{"compound": "(110)-oriented orthorhombic ZnLa₃O surface", "space_group": "Imma, #74", "method": "DFT (r2SCAN)", "adsorption energy of intact N₂ (r²SCAN) [eV]": -3.11}
{"compound": "YGe2", "space_group": "Cmmm", "system": "(010) surface", "method": "DFT (r2SCAN)", "adsorption energy of intact N₂ (r²SCAN) [eV]": -0.22}
{"compound": "(10-11)-oriented rhombohedral Co₁₅Mn₂Tm₂ surface", "space_group": "R-3m, #166", "method": "DFT (r2SCAN)", "adsorption energy of intact N₂ (r²SCAN) [eV]": -0.84}
{"compound": "PrPaC2", "space_group": "R-3m", "system": "(10-14) surface", "method": "DFT (r2SCAN)", "adsorption energy of intact N₂ (r²SCAN) [eV]": -0.54}